DFT results

formula; symmetry; functional; result
Mg2Zn3S5; I-4m2; r2SCAN meta-GGA; "cell volume 415.6 Å³; number of formula units Z 2"
boron monoselenide; Fmm2; PET-MAD-S 1.6+D3(BJ) (machine-learned potential); "volume of the conventional unit cell 256.1 Å³; number of atoms in the cell 16"
Ba3TiS4O; R3m; GGA-PBEsol; unit cell volume (hexagonal axes, Z = 3) 765.2 Å³
MnFeNi6; P4/mmm; PET-OMat-S (machine-learned potential); "cell volume V (8 atoms) 89.21 Å³; volume per atom 11.15 Å³"
AgAsS2; Cc; GGA-PBE; "cell volume 377.1 Å³; number of atoms in the cell 16; volume per atom 23.57 Å³"
Mg3Rh4B2; P2/m; r2SCAN meta-GGA; "cell volume V 116.9 Å³; number of atoms in the cell 9"
ZnW2O4; Fd-3m; r2SCAN meta-GGA; "unit cell volume 630.0 Å³; number of formula units Z 8; volume per atom 11.25 Å³"
Pt8Te; P-3m1; r2SCAN+rVV10; cell volume (18 atoms) 327.1 Å³